DFT-r2SCAN run on CuP2Ti (P4/nmm, no. 129) finished: average imaginary part of the interband relative permittivity (800–2500 nm) = 24
DFT-r2SCAN run on Ge2PS3Sc6 (C2/m, no. 12) finished: average imaginary part of the interband relative permittivity (800–2500 nm) = 10
DFT-r2SCAN run on SnTa3V8 (P3m1, no. 156) finished: average imaginary part of the interband relative permittivity (800–2500 nm) = 54
DFT-r2SCAN run on Ba5Ga2Al3Ge (P-6m2) finished: average imaginary part of the interband relative permittivity (800–2500 nm) = 21
DFT-r2SCAN run on As2Ca2CuNi (P-6m2, no. 187) finished: average imaginary part of the interband relative permittivity (800–2500 nm) = 12
DFT-r2SCAN run on Ga3Ir2Rh (P4/mmm, no. 123) finished: average imaginary part of the interband relative permittivity (800–2500 nm) = 22
DFT-r2SCAN run on Sc4TiCo5 (P4/mmm) finished: average imaginary part of the interband relative permittivity (800–2500 nm) = 18
DFT-r2SCAN run on Ca2Ge3Pt2 (Cmcm, no. 63) finished: average imaginary part of the interband relative permittivity (800–2500 nm) = 17
DFT-r2SCAN run on MnTi2Zr (Immm, no. 71) finished: average imaginary part of the interband relative permittivity (800–2500 nm) = 34
DFT-r2SCAN run on Ir2PtRh (R3m, no. 160) finished: average imaginary part of the interband relative permittivity (800–2500 nm) = 94
DFT-r2SCAN run on Ir5Sc3Si2 (P4/mbm, no. 127) finished: average imaginary part of the interband relative permittivity (800–2500 nm) = 16
DFT-r2SCAN run on Cs5Hg19 (I4/m, no. 87) finished: average imaginary part of the interband relative permittivity (800–2500 nm) = 14